| Compound | Symmetry | Case | Theory | Remark | Result |
|---|---|---|---|---|---|
| orthorhombic ordered Ba0.25Sr0.75O | #65 | interstitial Sr (Sr_i) | r²SCAN with HSE06 band edges | further charges may be stable | zero-phonon transition energy for hole capture by the q = +1 defect 3.69 eV; relaxation energy E_rel (hole capture, initial charge +1) 0.90 eV; mean phonon energy ħω for hole capture at q = +1 40 meV; HR factor S, lower limit (h⁺ capture, charge state +1) 22.7; free-to-bound emission peak (radiative hole capture, initial q = +1) 2.79 eV |
| Ba2(BO3)Br | P-3m1 | B vacancy | r²SCAN with HSE06 band edges | - | zero-phonon transition energy for electron capture by the q = 0 defect 2.66 eV; Franck–Condon relaxation energy on electron trapping by the 0 charge state 1.36 eV; average phonon energy for electron capture in charge state 0 49 meV; classical barrier height E_b for radiationless electron capture at defect charge 0 0.31 eV; emission maximum assuming radiative electron capture by a center of charge 0 1.30 eV; PL band width W(300 K) for electron capture by the 0 state 0.71 eV |
| orthorhombic Sr2CaP2 | #72 | Eu at the Ca position (Eu_Ca) | r²SCAN+rVV10 with HSE06 band edges | - | zero-phonon transition energy for electron capture by the q = +1 defect 1.58 eV; Franck–Condon relaxation energy on electron trapping by the +1 charge state 0.24 eV; average phonon energy for electron capture in charge state +1 32 meV; lower-bound estimate of the Huang–Rhys parameter S for electron trapping in charge state +1 7.5; classical barrier height E_b for radiationless electron capture at defect charge +1 1.86 eV; emission maximum assuming radiative electron capture by a center of charge +1 1.34 eV |
| KBePO4 | Pna21 | Ga on Be's site | r²SCAN with HSE06 band edges | - | zero-phonon transition energy for hole capture by the q = -1 defect 4.48 eV; relaxation energy E_rel (hole capture, initial charge -1) 2.02 eV; mean phonon energy ħω for hole capture at q = -1 54 meV; crossing-point barrier for nonradiative multiphonon hole capture by the center in charge state -1 0.75 eV; free-to-bound emission peak (radiative hole capture, initial q = -1) 2.46 eV; full width at half maximum of the emission band at room temperature for hole capture at charge -1 0.88 eV |
| rhombohedral La6MoO12 | #148 | interstitial La (La_i) | r²SCAN with HSE06 band edges | further charges may be stable | zero-phonon transition energy for hole capture by the q = +2 defect 2.55 eV; relaxation energy E_rel (hole capture, initial charge +2) 0.91 eV; mean phonon energy ħω for hole capture at q = +2 68 meV; HR factor S, lower limit (h⁺ capture, charge state +2) 13.5; crossing-point barrier for nonradiative multiphonon hole capture by the center in charge state +2 0.74 eV; free-to-bound emission peak (radiative hole capture, initial q = +2) 1.64 eV |
| alpha-La2WO6 | - | H interstitial (H_i) | r²SCAN with HSE06 band edges | - | zero-phonon transition energy for hole capture by the q = 0 defect 3.50 eV; relaxation energy E_rel (hole capture, initial charge 0) 0.97 eV; mean phonon energy ħω for hole capture at q = 0 73 meV; HR factor S, lower limit (h⁺ capture, charge state 0) 13.2; crossing-point barrier for nonradiative multiphonon hole capture by the center in charge state 0 1.66 eV; free-to-bound emission peak (radiative hole capture, initial q = 0) 2.53 eV |
| sphalerite-type CdTe | - | Ti interstitial (Ti_i) | r²SCAN+rVV10 with HSE06 band edges | further charges may be stable | zero-phonon transition energy for hole capture by the q = +1 defect 0.97 eV; relaxation energy E_rel (hole capture, initial charge +1) 0.20 eV; mean phonon energy ħω for hole capture at q = +1 15 meV; HR factor S, lower limit (h⁺ capture, charge state +1) 13.2; crossing-point barrier for nonradiative multiphonon hole capture by the center in charge state +1 0.74 eV; free-to-bound emission peak (radiative hole capture, initial q = +1) 0.77 eV |
| monoclinic Sb2S3 | #12 | interstitial Sb (Sb_i) | r²SCAN+rVV10 with HSE06 band edges | further charges may be stable | zero-phonon transition energy for electron capture by the q = +2 defect 1.18 eV; Franck–Condon relaxation energy on electron trapping by the +2 charge state 0.98 eV |
| cinnabar (HgS) | - | Cl at the S position (Cl_S) | r²SCAN+rVV10 with HSE06 band edges | - | zero-phonon transition energy for hole capture by the q = -1 defect 1.34 eV; relaxation energy E_rel (hole capture, initial charge -1) 0.86 eV; mean phonon energy ħω for hole capture at q = -1 11 meV; crossing-point barrier for nonradiative multiphonon hole capture by the center in charge state -1 0.07 eV |
| orthorhombic Cu2CdSiTe2S2 | #42 | P at the Si position (P_Si) | r²SCAN with HSE06 band edges | - | zero-phonon transition energy for hole capture by the q = 0 defect 0.76 eV; relaxation energy E_rel (hole capture, initial charge 0) 0.36 eV; mean phonon energy ħω for hole capture at q = 0 20 meV; HR factor S, lower limit (h⁺ capture, charge state 0) 17.7; crossing-point barrier for nonradiative multiphonon hole capture by the center in charge state 0 0.11 eV; free-to-bound emission peak (radiative hole capture, initial q = 0) 0.40 eV |